Computed values

| Formula | Symmetry | System | Method | Result | experiment |
|---|---|---|---|---|---|
| CsAuSiH$_6$ | P1, triclinic | - | r2SCAN meta-GGA | m$_h$ at 14° to the (001) plane normal 4.3 m0; hole mass along an axis tilted 22° from [1$\bar{1}$0] 8.0 m0; hole mass along an axis tilted 20° from [110] 24 m0 | - |
| BiSF | Pnma, orthorhombic | mobile holes (h⁺) | HSE06 with spin–orbit coupling | Seebeck coefficient at 600 K and a carrier concentration of 1e+18 cm⁻³ 774 uV/K; Seebeck coefficient at 600 K and a carrier concentration of 1e+19 cm⁻³ 575 uV/K; Seebeck coefficient at 600 K and a carrier concentration of 1e+20 cm⁻³ 378 uV/K; Seebeck coefficient at 600 K and a carrier concentration of 1e+21 cm⁻³ 186 uV/K | - |
| La$_3$Al$_2$Si$_3$ | Cmcm, orthorhombic | - | r2SCAN meta-GGA | n(Si 3p) per atom summed over filled states 2.9; DOS-weighted average of E − E$_F$ over occupied Si 3p states -2.89 eV | - |
| BaPb$_2$AtF$_5$ | P4/nmm, tetragonal | - | r2SCAN meta-GGA | Bader volume averaged over Ba sites 23.2 Å³; Bader volume averaged over Pb sites 23.1 Å³; Bader volume averaged over At sites 48.7 Å³; Bader volume averaged over F sites 13.9 Å³ | - |
| SrTiO$_3$ | P6$_3$/mmc, hexagonal | - | r2SCAN meta-GGA | crystallographic density D$_x$ 4.94 g/cm^3 | SrTiO3 (cubic, Pm-3m): density = 5.11 g/cm³ |
| HfTiIr$_2$Co$_2$Zn$_2$ | P$\bar{4}$m2, tetragonal | neutral Ir vacancy ($\mathrm{V_{Ir}}$), 32 atoms/cell | r²SCAN+rVV10 | density of states within about 0.4 eV of the Fermi energy 0.343 states/eV per atom | - |
| Ti3Si4 | Cmcm | - | r2SCAN meta-GGA | average Ti Bader charge 1.29 e; average Si Bader charge -0.97 e | - |
| Sr$_4$Mn$_3$O$_{10}$(001) surface | Cmce, orthorhombic | a half layer of O termination above SrMnO$_2$, from the bulk band edges | HSE06 hybrid DFT | surface ionisation energy 7.19 eV | - |
| BaMgSbF | P4/nmm, tetragonal | - | r2SCAN meta-GGA | magnetic moment 0.00 μB per atom | - |
| Sc5RuAl4 | P4/mmm | - | r2SCAN meta-GGA | reflectivity for light of wavelength 450 nm 51 %; reflectivity for light of wavelength 550 nm 57 %; reflectivity for light of wavelength 633 nm 59 %; reflectivity for light of wavelength 650 nm 59 % | - |
| In2TeS5 | Pnma | - | HSE06 hybrid DFT | computed minimum direct energy gap 1.21 eV | - |
| MgScZr$_2$N | P4/mmm, tetragonal | - | PET-MAD-S 1.6 (machine-learned potential) | shear modulus (VRH average) 65.44 GPa; Young's modulus E in the Hill approximation 166.5 GPa; elastic constant C$_{11}$ 207.8 GPa; elastic constant C$_{12}$ 96.63 GPa; elastic constant C$_{13}$ 83.24 GPa; elastic constant C$_{33}$ 165.9 GPa | - |